{"compound": "ZnHgCd2Te4", "space_group": "P3m1, #156", "method": "HISS", "unit-cell volume [Å³]": 265.4, "number of atoms in the cell": 8, "volume per atom [Å³]": 33.17}
{"compound": "Sn4Fe4Zr3", "space_group": "Pnma, #62", "method": "r2SCAN", "unit-cell volume [Å³]": 795.5, "number of formula units Z": 4, "volume per atom [Å³]": 18.08}
{"compound": "GaRu3Ge2", "space_group": "P6/mmm, #191", "method": "PBEsol", "unit-cell volume [Å³]": 98.24, "number of formula units Z": 1}
{"compound": "GdSrO4", "space_group": "Cm, #8", "method": "HSE06", "unit-cell volume [Å³]": 188.3, "number of atoms in the cell": 12}
{"compound": "In3P2", "space_group": "P3m1, #156", "method": "r2SCAN+rVV10", "unit-cell volume [Å³]": 522.2, "number of atoms in the cell": 20}
{"compound": "Ru2PbSrO6", "space_group": "Imm2, #44", "method": "PBE", "unit-cell volume (20 atoms) [Å³]": 251.1}
{"compound": "InGaAlP3", "space_group": "Imm2", "method": "PBE", "unit-cell volume [Å³]": 271.7, "number of atoms in the cell": 12, "volume per atom [Å³]": 22.64}
{"compound": "Mo2VTiN4", "space_group": "P-6m2, #187", "method": "PBEsol", "unit-cell volume [Å³]": 150.5, "number of formula units Z": 2}
{"compound": "Sc2Se2S", "space_group": "C2/m, #12", "method": "r2SCAN+rVV10", "unit-cell volume (20 atoms) [Å³]": 455.4}
{"compound": "Ni4SiGe3", "space_group": "R3", "method": "MACE-MPA-0 (machine-learned potential)", "unit-cell volume (hexagonal axes) [Å³]": 301.1, "number of formula units Z": 3}
{"compound": "GaScH4F2", "space_group": "I4/mmm, #139", "method": "SevenNet-0 (machine-learned potential)", "unit-cell volume (Z = 2) [Å³]": 211.0}
{"compound": "pseudobrookite-type Ti2MgO5", "method": "HSE06+D3", "unit-cell volume [Å³]": 352.6, "number of formula units Z": 4, "volume per atom [Å³]": 11.02}
{"compound": "CdZnSrF6", "space_group": "P312, #149", "method": "SOGGA", "unit-cell volume (9 atoms) [Å³]": 137.9, "volume per atom [Å³]": 15.33}
{"compound": "B2 GaRh", "space_group": "Pm-3m, #221", "method": "PBE", "unit-cell volume (Z = 1) [Å³]": 28.02}
{"compound": "CdB4Si", "space_group": "Pmmm, #47", "method": "PBEsol", "unit-cell volume [Å³]": 59.94, "number of formula units Z": 1}
{"compound": "Sn3CuO4", "space_group": "P4mm, #99", "method": "LDA", "unit-cell volume [Å³]": 125.8, "number of atoms in the cell": 8}
{"compound": "η-Fe5Si3", "method": "r2SCAN", "unit-cell volume [Å³]": 182.7, "number of atoms in the cell": 16}
{"compound": "Pd2LaSb2", "space_group": "P4/nmm, #129", "method": "r2SCAN+rVV10", "unit-cell volume [Å³]": 226.6, "number of atoms in the cell": 10, "volume per atom [Å³]": 22.66}
{"compound": "Ag2CoSiO4", "space_group": "I-42m", "method": "N12", "unit-cell volume (16 atoms) [Å³]": 201.4}
{"compound": "SiGe", "space_group": "P63mc, #186", "method": "r2SCAN", "unit-cell volume [Å³]": 171.6, "number of formula units Z": 4}
{"compound": "Sn2Cd2As3P", "space_group": "C2, #5", "method": "PET-OMAD-S (machine-learned potential)", "unit-cell volume (16 atoms) [Å³]": 435.2}
{"compound": "Ca3Sc4O9", "space_group": "R-3", "method": "r2SCAN", "unit-cell volume (hexagonal axes, Z = 3) [Å³]": 622.5}
{"compound": "TiNbC", "space_group": "P4/nmm, #129", "method": "PET-MAD-S 1.6 (machine-learned potential)", "unit-cell volume (Z = 2) [Å³]": 80.65, "volume per atom [Å³]": 13.44}
{"compound": "Ag3Au3In2", "space_group": "Pmmm", "method": "r2SCAN", "unit-cell volume (Z = 1) [Å³]": 147.0, "volume per atom [Å³]": 18.37}
{"compound": "Ta3B4", "space_group": "Immm, #71", "method": "PBEsol", "unit-cell volume (14 atoms) [Å³]": 142.7}
{"compound": "Mg2AgInS4", "space_group": "I-42m", "method": "MACE-MPA-0 (machine-learned potential)", "unit-cell volume [Å³]": 387.9, "number of formula units Z": 2}
{"compound": "Zn3Cd3S5Te", "space_group": "P3m1, #156", "method": "revPBE0", "unit-cell volume [Å³]": 293.3, "number of atoms in the cell": 12}
{"compound": "Ag2AlBSe4", "space_group": "I-4", "method": "r2SCAN", "unit-cell volume (16 atoms) [Å³]": 349.0}
{"compound": "AuCuRu4Sc6", "space_group": "I4/mmm, #139", "method": "PBEsol", "unit-cell volume (24 atoms) [Å³]": 396.3}
{"compound": "Ra2Rb2S3", "space_group": "C2/m, #12", "method": "LDA", "unit-cell volume (14 atoms) [Å³]": 565.2}
{"compound": "MgHg2", "space_group": "I4/mmm", "method": "MACE-MPA-0 (machine-learned potential)", "unit-cell volume (6 atoms) [Å³]": 135.3}
{"compound": "U3O8", "space_group": "C2/m, #12", "method": "r2SCAN+U", "unit-cell volume [Å³]": 305.8, "number of atoms in the cell": 22}